Computed values

We ran r2SCANh on PdSr$_2$H$_4$ (Pnma) and found that its magnetic moment is 0.00 μB per formula unit.
We ran r2SCAN+U+rVV10 on CoMg$_3$Cl$_8$ (R$\bar{3}$m) and found that its magnetic moment is 0.00 μB per formula unit.
When VSnS2Se2 (C2/m) is calculated with vdW-DF2 (remark: another spin order may be lower), the magnetic moment is 0.88 μB per formula unit.
When SnLiF$_3$ (R3m) is calculated with DFT (r2SCAN), the magnetic moment is 0.00 μB per formula unit.
We ran r2SCAN+rVV10 on GaRbTe$_2$ (I$\bar{4}$2d) and found that its magnetic moment is 0.00 μB per formula unit.
When AlBe$_2$CN (R3m) is calculated with DFT (r2SCAN), the magnetic moment is 0.00 μB per formula unit.
When Mn$_3$HTe$_2$Br (P222$_1$) is calculated with r2SCAN+rVV10, the magnetic moment is 0.00 μB per formula unit.
When B1 CaPo is calculated with r2SCAN+rVV10, the magnetic moment is 0.00 μB per formula unit.
When BiTl$_2$IrO$_8$ (Cmmm) is calculated with SCAN+rVV10 (remark: another spin order may be lower), the magnetic moment is 1.94 μB per formula unit.
We ran hybrid DFT (HSE06) on Co$_2$FeIr$_6$Zr$_3$ (C2/m) (remark: not the ground state; doubtful: the cell isn't fully relaxed) and found that its magnetic moment is 9.06 μB per formula unit.
We ran DFT (r2SCAN) on orthorhombic FeB$_4$ (remark: the magnetic order is undecided) and found that its magnetic moment is 0.18 μB per formula unit.
We ran RPBE on SnMnNP (P3m1) (remark: another spin order may be lower) and found that its magnetic moment is 2.13 μB per formula unit.
We ran r2SCAN+rVV10 on MoBr$_3$ (C2/m) and found that its magnetic moment is 0.00 μB per formula unit.
We ran r2SCAN+rVV10 on Ag$_2$BaS$_2$ (P$\bar{3}$m1) and found that its magnetic moment is 0.00 μB per formula unit.
We ran r2SCAN+rVV10 on BiDySe$_3$ (R3m) (remark: 4f moments left out) and found that its magnetic moment is 0.00 μB per formula unit.
We ran DFT (PBEsol) on Be$_6$Ru$_2$La (Cmmm) and found that its magnetic moment is 0.00 μB per formula unit.